PET-OMat-S (machine-learned potential) run on Pt5InP (P4/mmm, #123) finished: unit cell volume = 113.0 Å³, number of formula units Z = 1, volume per atom = 16.14 Å³
DFT-r2SCAN run on PbCdSnSe3 (P3m1) finished: unit cell volume (Z = 1) = 159.2 Å³
DFT-PBEsol run on Ag3ClF2 (I4/mmm, #139) finished: unit cell volume (Z = 2) = 198.0 Å³, volume per atom = 16.50 Å³
DFT-HSE06 run on LaNiSi (I41md, #109) finished: volume of the conventional unit cell = 243.8 Å³, number of atoms in the cell = 12
DFT-r2SCAN run on beryllium oxide (BeO) (Pm-3n, #223) finished: unit cell volume = 100.4 Å³, number of atoms in the cell = 12
DFT-PBEsol run on NbCu2Al (P4/mmm, #123) finished: unit cell volume (4 atoms) = 54.58 Å³, volume per atom = 13.65 Å³
DFT-HSE06 run on Ba4Zn2As2BiSb (Pm) finished: volume of the unit cell (10 atoms) = 359.5 Å³, volume per atom = 35.95 Å³
DFT-r2SCAN run on Sn3C3Si2 (P3m1, #156) finished: cell volume V (Z = 1) = 134.2 Å³, volume per atom = 16.77 Å³